Computed values

formula	theory	remark	result
interface between CrSr and a-SiO2	r²SCAN	a learned potential made the glass	effective work function (EWF) 3.043 eV; Φm,vac (separated metal slab) 2.473 eV; unrelaxed work of separation 2.624 J/m2
largely disordered Ca3Ru on amorphous ZrO2 with 4.5 O/nm² between them	r²SCAN	a learned potential made the glass; this method failed its lab check	effective work function (EWF) 3.212 eV
interface between CoTl and a-ZrO2	r²SCAN	a learned potential made the glass; this method failed a lab check: effective work function on HfO₂	effective work function (EWF) 4.06 eV